DFT results

C2/c Ta2O5(100)/R-3c Ga2O3(01-12) heterojunction
functional: r2SCAN+rVV10 with HSE06 band edges
valence band discontinuity ΔEv (positive if higher in Ta2O5): 0.27 eV
conduction band discontinuity ΔEc (positive if higher in Ta2O5): 0.32 eV

R3c Ag3AsS3(11-20) on P-3m1 CaMg2As2(10-11)
functional: r2SCAN+rVV10 with HSE06 band edges
valence band discontinuity ΔEv (positive if higher in Ag3AsS3): -0.0657 eV
conduction band discontinuity ΔEc (positive if higher in Ag3AsS3): -0.132 eV

F-43m GaSb(110)/Pnma SnS(100) heterojunction
functional: r2SCAN+rVV10 with HSE06 band edges
valence band discontinuity ΔEv (positive if higher in GaSb): 0.46 eV

I-42d CuInS2(103)/I-42d CuGaSe2(103) heterojunction, lattice match 3
functional: HSE06
remark: not checked against measurements
valence band discontinuity ΔEv (positive if higher in CuInS2): -0.19 eV
conduction band discontinuity ΔEc (positive if higher in CuInS2): -0.37 eV

R-3c GaF3(11-20)/P212121 BaGeO3(001) heterojunction
functional: r2SCAN+rVV10 with HSE06 band edges
valence band discontinuity ΔEv (positive if higher in GaF3): -3.10 eV
conduction band discontinuity ΔEc (positive if higher in GaF3): -0.840 eV

Fm-3m Cs2PtCl6(110)/Fd-3m Lu2Ti2O7(110) heterojunction
functional: r2SCAN+rVV10 with HSE06 band edges
valence band discontinuity ΔEv (positive if higher in Cs2PtCl6): -0.700 eV
conduction band discontinuity ΔEc (positive if higher in Cs2PtCl6): -1.82 eV

P63mc ZnS(10-10) [4H polytype]/Pmn21 Cu2CdGeS4(010) heterojunction
functional: r2SCAN+rVV10 with HSE06 band edges
valence band discontinuity ΔEv (positive if higher in ZnS): -0.703 eV
conduction band discontinuity ΔEc (positive if higher in ZnS): 1.04 eV

Pm-3m ScF3(110)/Cmcm InI(001) heterojunction
functional: r2SCAN+rVV10 with HSE06 band edges
valence band discontinuity ΔEv (positive if higher in ScF3): -6.26 eV
conduction band discontinuity ΔEc (positive if higher in ScF3): 1.11 eV

P63/mmc WSe2(0001)/P-3m1 La2O3(0001) heterojunction, lattice match 2
functional: r2SCAN+rVV10 with HSE06 band edges
valence band discontinuity ΔEv (positive if higher in WSe2): 1.04 eV
conduction band discontinuity ΔEc (positive if higher in WSe2): -2.82 eV

Fm-3m KCl(100) on Pnma Mg2SiO4(010)
functional: r2SCAN+rVV10 with HSE06 band edges
valence band discontinuity ΔEv (positive if higher in KCl): 0.48 eV
conduction band discontinuity ΔEc (positive if higher in KCl): 0.29 eV

Immm RbO(011)/I4/mmm Na2HgO2(001) heterojunction
functional: r2SCAN+rVV10 with HSE06 band edges
valence band discontinuity ΔEv (positive if higher in RbO): 1.73 eV
conduction band discontinuity ΔEc (positive if higher in RbO): 2.44 eV

P-4m2 AlInAs2(112) [zincblende (110)]/P-4m2 InGaAs2(112) [zincblende (110)] heterojunction, lattice match 2
functional: r2SCAN+rVV10
remark: not checked against measurements
valence band discontinuity ΔEv (positive if higher in AlInAs2): -0.24 eV
conduction band discontinuity ΔEc (positive if higher in AlInAs2): 0.65 eV

P-4m2 Ga2AsP(100) [zincblende (110)] on Pnma SrZrO3(010)
functional: r2SCAN+rVV10 with HSE06 band edges
valence band discontinuity ΔEv (positive if higher in Ga2AsP): 3.41 eV
conduction band discontinuity ΔEc (positive if higher in Ga2AsP): -0.13 eV

P21/c Ca3WO6(10-1)/F-43m InSb(110) heterojunction
functional: r2SCAN+rVV10 with HSE06 band edges
valence band discontinuity ΔEv (positive if higher in Ca3WO6): -3.61 eV
conduction band discontinuity ΔEc (positive if higher in Ca3WO6): 0.92 eV

P-3m1 HfS2(0001)/R-3m GaGeTe(0001) heterojunction
functional: r2SCAN+rVV10 with HSE06 band edges
valence band discontinuity ΔEv (positive if higher in HfS2): -1.35 eV
conduction band discontinuity ΔEc (positive if higher in HfS2): -0.308 eV

F-43m ZnSe(110) on P-4m2 AlGaAs2(112) [zincblende (110)], fit 2
functional: r2SCAN+rVV10
remark: not checked against measurements
valence band discontinuity ΔEv (positive if higher in ZnSe): -0.60 eV
conduction band discontinuity ΔEc (positive if higher in ZnSe): -0.20 eV

C2/c Bi2Se3O10(100)/Pnma Sb2S3(101) heterojunction
functional: r2SCAN+rVV10 with HSE06 band edges
valence band discontinuity ΔEv (positive if higher in Bi2Se3O10): -2.12 eV

P63/mmc Al5C3N(0001)/Pnma GeS(100) heterojunction
functional: r2SCAN+rVV10 with HSE06 band edges
valence band discontinuity ΔEv (positive if higher in Al5C3N): -0.04 eV
conduction band discontinuity ΔEc (positive if higher in Al5C3N): 0.58 eV

R-3m Ba3As2O8(0001)/P-3m1 CaMg2As2(0001) heterojunction
functional: r2SCAN+rVV10 with HSE06 band edges
valence band discontinuity ΔEv (positive if higher in Ba3As2O8): -3.88 eV
conduction band discontinuity ΔEc (positive if higher in Ba3As2O8): 0.54 eV

F-43m GaAs(110) on P-4m2 AlInAs2(100) [zincblende (110)]
functional: r2SCAN+rVV10 with dielectric-dependent hybrid r2SCAN band edges
remark: not checked against measurements
valence band discontinuity ΔEv (positive if higher in GaAs): 0.19 eV
conduction band discontinuity ΔEc (positive if higher in GaAs): -0.05 eV

F-43m CdS(110) on Pmc21 ScAlN2(010) [wurtzite (10-10)]
functional: r2SCAN+rVV10 with HSE06 band edges
valence band discontinuity ΔEv (positive if higher in CdS): -0.31 eV
conduction band discontinuity ΔEc (positive if higher in CdS): -2.41 eV

P4/nmm LaCuOSe(102)/F-43m GaP(100) heterojunction
functional: r2SCAN+rVV10 with HSE06 band edges
valence band discontinuity ΔEv (positive if higher in LaCuOSe): -0.21 eV
conduction band discontinuity ΔEc (positive if higher in LaCuOSe): 0.20 eV

I4/mmm Ba2HfS4(001)/Immm RbO(001) heterojunction
functional: r2SCAN+rVV10 with HSE06 band edges
valence band discontinuity ΔEv (positive if higher in Ba2HfS4): -1.12 eV
conduction band discontinuity ΔEc (positive if higher in Ba2HfS4): -3.00 eV

P42/nmc HfO2(100)/F-43m DyNiSb(110) heterojunction
functional: r2SCAN+rVV10 with HSE06 band edges
remark: 4f levels left out
valence band discontinuity ΔEv (positive if higher in HfO2): -4.52 eV
conduction band discontinuity ΔEc (positive if higher in HfO2): 1.36 eV